| compound | space group | system | functional | bulk modulus [GPa] |
|---|---|---|---|---|
| Cu₂GeS₄Sr | P3₂21 | - | DFT (r2SCAN) | 65 |
| KScO2 | P63/mmc | at 10 GPa | hybrid DFT (HSE06) | 149 |
| intermetallic MgHg₂ | I4/mmm | - | DFT (r2SCAN) | 50 |
| Ti2SnSe6 | P-3m1 | - | rVV10 | 37 |
| intermetallic FeCo₃Ni₁₂ | P4/mmm | - | MEAM (force field) | 193 |
| intermetallic PtCu₅Au₂ | I4/mmm | - | DFT (r2SCAN) | 172 |
| IrRh2Co2Pt3 | Fmmm | - | MACE-MPA-0 (machine-learned potential) | 263 |
| SrAu2In5 | C2/m | - | DFT (r2SCAN) | 57 |
| intermetallic Mg₂Ga | Pnma | - | DFT (r2SCAN) | 49 |
| intermetallic PtRh₄Au₄ | I4/mmm | - | PET-OMat-S (machine-learned potential) | 174 |
| Na2Si3O7 | P21/c | - | DFT (r2SCAN) | 57 |
| Ca4RhCu3 | Pmm2 | - | DFT (r2SCAN) | 43 |
| Cu2GaAlS4 | I-4 | - | DFT (r2SCAN) | 87 |
| barium hafnium oxide Ba₃Hf₂O₇ | I4/mmm | - | DFT (r2SCAN) | 135 |
| Ba2Sn6Bi | P-3m1 | - | DFT (r2SCAN) | 42 |
| gallium telluride GaTe₃ | P3̄m1 | - | r2SCAN+D4 | 29 |
| praseodymium manganese cobalt silicide PrMnCoSi₂ | I4̄m2 | - | DFT (r2SCAN) | 103 |
| yttrium iridium silicide Y₄Ir₁₃Si₉ | Pmmn | - | DFT (r2SCAN) | 224 |
| sodium indium gallium selenide Na₂InGaSe₄ | I4̄ | - | DFT (PBEsol) | 26 |
| intermetallic V₅Pt₄Ga | P4/mmm | - | DFT (r2SCAN) | 197 |
| CaB2ZrS3O3 | P1 | - | hybrid DFT (HSE06) | 59 |
| scandium germanide Sc₃Ge | Cmcm | - | DFT (r2SCAN) | 72 |
| scandium copper antimonide Sc₃Cu₃Sb₄ | I4̄3d | - | DFT (r2SCAN) | 87 |
| scandium gallium nitride ScGa₃N₄ | Cm | - | DFT (r2SCAN) | 178 |